Simulation summary

Task: estimate the RPA@r2SCAN result for the calcium magnesium selenide CaMgSe2 [#160].
Answer: relative total energy (R-3m phase taken as zero) 87.40 meV atom⁻¹